PBEsol run on Ba4SSe3 in P4/mmm, no. 123 finished: C_p(300 K) = 198.64 J/(mol K), standard entropy at 298.15 K = 354.00 J/(mol K), zero-frequency electronic refractive index (directional average) = 2.320
r2SCAN run on NaBa4Ru3O12 in P63mc, no. 186 finished: lattice vibrational entropy at 50 K = 46 J/(mol K), lattice vibrational entropy at 100 K = 146 J/(mol K), lattice vibrational entropy at 200 K = 334 J/(mol K), lattice vibrational entropy at 298 K = 482 J/(mol K), lattice vibrational entropy at 600 K = 792 J/(mol K), lattice vibrational entropy at 1000 K = 1036 J/(mol K)
self-consistent phonons (a learned potential corrected by r2SCAN, on DFT's structure as the potential relaxed it when warm) run on Ag3Hg2AsI4 in I-4m2, no. 119, temperature: 600 finished: S_vib (600 K, SCPH, r2SCAN-corrected MLIP) = 718 J/(mol K), SCPH anharmonicity σ at T = 600 K excluding zero-point fluctuations (interatomic potential corrected to the r2SCAN level) = 0.55
PBEsol+DMFT run on LaCo3Pd2 in Cmmm, -3% uniaxial strain along [010], other dimensions held finished: Sommerfeld coefficient γ = 129.42 mJ/(mol K²)
r2SCAN run on VFeRuIr in Pmmm, no. 47 finished: E_hull = 67 meV/atom, E_coh per atom = 5.95 eV/atom, DOS at E_F = 0.65 per eV per atom, bare Sommerfeld coefficient = 6.16 mJ/(mol K²), mass per unit volume = 12.59 g/cm^3, heat of formation with spin-orbit effects included = -0.264 eV/atom
PBEsol+DMFT run on RuCd6 in Fm-3m finished: Sommerfeld coefficient γ = 9.177 mJ/(mol K²)
PBEsol+DMFT run on Pt4Co4Ge in I4/mmm, no. 139 finished: Sommerfeld coefficient γ = 137.88 mJ/(mol K²)
PBEsol+DMFT run on CsCoS2 in Immm, no. 71, under biaxial strain of -1.5% in the (100) plane finished: Sommerfeld coefficient γ = 19.404 mJ/(mol K²)
r2SCAN run on PdSn2 finished: volume change on formation from the elements = -6.52 %, enthalpy of formation = -121.5 kJ/mol, energy relative to competing phases = -7.2 kJ/mol, modulus of elasticity in tension = 89.1 GPa, bulk modulus = 93 GPa, elastic shear modulus = 33 GPa
PBEsol+DMFT run on IrCoGeO6 in P-31m, no. 162 finished: Sommerfeld coefficient γ = 28.710 mJ/(mol K²)
r2SCAN+rVV10 run on ScGeTe4 in Cmc21, no. 36 finished: E_hull = 52 meV/atom, E_coh per atom = 3.62 eV/atom, DOS at E_F = 0.29 per eV per atom, bare Sommerfeld coefficient = 4.08 mJ/(mol K²), mass per unit volume = 5.85 g/cm^3, heat of formation with spin-orbit effects included = -0.572 eV/atom
PBEsol+DMFT run on Ta3MoAl2C2 in P3m1, no. 156 finished: Sommerfeld coefficient γ = 5.992 mJ/(mol K²)
PBEsol+DMFT run on TiMnCoGa in F-43m finished: Sommerfeld coefficient γ = 49.84 mJ/(mol K²)
PBEsol+DMFT run on CuO2F in C2221, no. 20 finished: Sommerfeld coefficient γ = 2.340 mJ/(mol K²)
r2SCAN+rVV10 run on Bi2InS4Cl in C2/m finished: constant-volume heat capacity (Cv, 50 K) = 68.0 J/(mol K), constant-volume heat capacity (Cv, 100 K) = 126.4 J/(mol K), constant-volume heat capacity (Cv, 200 K) = 173.6 J/(mol K), constant-volume heat capacity (Cv, 298 K) = 186.4 J/(mol K), constant-volume heat capacity (Cv, 600 K) = 196.0 J/(mol K), constant-volume heat capacity (Cv, 1000 K) = 198.4 J/(mol K)
r2SCAN+rVV10 run on molybdenum difluoride dioxide (MoO2F2) in Cmcm, no. 63 finished: constant-volume heat capacity (Cv, 50 K) = 17.5 J/(mol K), constant-volume heat capacity (Cv, 100 K) = 44.0 J/(mol K), constant-volume heat capacity (Cv, 200 K) = 76.0 J/(mol K), constant-volume heat capacity (Cv, 298 K) = 92.5 J/(mol K), constant-volume heat capacity (Cv, 600 K) = 113.5 J/(mol K), constant-volume heat capacity (Cv, 1000 K) = 120.0 J/(mol K)
r2SCAN run on Ca4In5Sn2 in P2/m, no. 10 finished: E_hull = 146 meV/atom, E_coh per atom = 2.91 eV/atom, DOS at E_F = 0.50 per eV per atom, bare Sommerfeld coefficient = 13.0 mJ/(mol K²), mass per unit volume = 5.37 g/cm^3, heat of formation with spin-orbit effects included = -0.473 eV/atom
r2SCAN run on VPt9Sn2 in P4/mmm, no. 123 finished: E_hull = 4 meV/atom, E_coh per atom = 5.63 eV/atom, DOS at E_F = 0.43 per eV per atom, bare Sommerfeld coefficient = 12.2 mJ/(mol K²), mass per unit volume = 17.89 g/cm^3, heat of formation with spin-orbit effects included = -0.401 eV/atom
PBEsol+DMFT run on Ti2Ta2N3 in I4/mmm, no. 139 finished: Sommerfeld coefficient γ = 9.212 mJ/(mol K²)
PET-OMAD-S (machine-learned potential) run on CGeSi4 in Imm2, no. 44 finished: lowest zone-center optical phonon frequency (negative if imaginary) = 110.1 cm⁻¹, mean coefficient of linear thermal expansion at T = 300 K = 3.022 ×10⁻⁶ K⁻¹, thermodynamic Grüneisen parameter γ_th at 300 K = 0.508, C_p(300 K) = 116.82 J/(mol K), standard entropy at 298.15 K = 118.08 J/(mol K)
r2SCAN run on MgZnGe in P4/nmm, no. 129 finished: E_hull = 61 meV/atom, E_coh per atom = 2.47 eV/atom, DOS at E_F = 0.22 per eV per atom, bare Sommerfeld coefficient = 1.56 mJ/(mol K²), mass per unit volume = 5.01 g/cm^3
PBEsol run on magnesium tetraphosphide (MgP4) in P21/c, no. 14 finished: lowest zone-center optical phonon frequency (negative if imaginary) = 122.8 cm⁻¹, mean coefficient of linear thermal expansion at T = 300 K = 7.540 ×10⁻⁶ K⁻¹, thermodynamic Grüneisen parameter γ_th at 300 K = 0.770, C_p(300 K) = 105.95 J/(mol K), standard entropy at 298.15 K = 114.45 J/(mol K)
r2SCAN run on Ir2ZrSi in Cmcm, no. 63 finished: E_hull = 35 meV/atom, E_coh per atom = 7.16 eV/atom, DOS at E_F = 0.56 per eV per atom, bare Sommerfeld coefficient = 5.24 mJ/(mol K²), mass per unit volume = 13.48 g/cm^3, heat of formation with spin-orbit effects included = -0.998 eV/atom
r2SCAN run on Zr4PdGa in P4/mcc finished: E_hull = 17 meV/atom, E_coh per atom = 5.44 eV/atom, DOS at E_F = 0.73 per eV per atom, bare Sommerfeld coefficient = 10.38 mJ/(mol K²), mass per unit volume = 7.37 g/cm^3
r2SCAN run on YS2 in C2/m finished: lattice vibrational entropy at 50 K = 6.3 J/(mol K), lattice vibrational entropy at 100 K = 24.0 J/(mol K), lattice vibrational entropy at 200 K = 59.4 J/(mol K), lattice vibrational entropy at 298 K = 85.2 J/(mol K), lattice vibrational entropy at 600 K = 134.7 J/(mol K), lattice vibrational entropy at 1000 K = 172.2 J/(mol K)
r2SCAN run on La2CuAu3Ga4 in P-4m2 finished: E_hull = 13 meV/atom, E_coh per atom = 4.03 eV/atom, DOS at E_F = 0.54 per eV per atom, bare Sommerfeld coefficient = 12.7 mJ/(mol K²), mass per unit volume = 9.91 g/cm^3, heat of formation with spin-orbit effects included = -0.715 eV/atom
PBEsol run on Mg2NiAg in Fm-3m, no. 225 finished: lowest zone-center optical phonon frequency (negative if imaginary) = 103.8 cm⁻¹, mean coefficient of linear thermal expansion at T = 300 K = 18.46 ×10⁻⁶ K⁻¹, thermodynamic Grüneisen parameter γ_th at 300 K = 1.861, C_p(300 K) = 97.16 J/(mol K), standard entropy at 298.15 K = 136.20 J/(mol K)
r2SCAN run on MgNi5P3 in Cmcm finished: E_hull = 61 meV/atom, E_coh per atom = 4.43 eV/atom, DOS at E_F = 0.41 per eV per atom, bare Sommerfeld coefficient = 8.73 mJ/(mol K²), mass per unit volume = 5.98 g/cm^3
r2SCAN run on NbVW6 in P4/mmm, no. 123 finished: E_hull = 12 meV/atom, E_coh per atom = 7.43 eV/atom, DOS at E_F = 0.39 per eV per atom, bare Sommerfeld coefficient = 7.28 mJ/(mol K²), mass per unit volume = 16.4 g/cm^3, heat of formation with spin-orbit effects included = -0.055 eV/atom
r2SCAN+rVV10 run on amorphous Ge25Se60Te15 (remark: a learned potential made the glass) finished: lattice vibrational entropy at 300 K = 5.05 k_B per atom, zero-point energy per atom = 26.6 meV/atom
r2SCAN run on NiIn with Pb on 4 of 12 In sites finished: volume change on formation from the elements = -9.04 %, enthalpy of formation = -0.1276 eV/atom, energy relative to competing phases = 0.0207 eV/atom
r2SCAN run on MgAg4Al3 in C2/m finished: E_hull = 39 meV/atom, E_coh per atom = 3.06 eV/atom, DOS at E_F = 0.18 per eV per atom, bare Sommerfeld coefficient = 3.36 mJ/(mol K²), mass per unit volume = 6.61 g/cm^3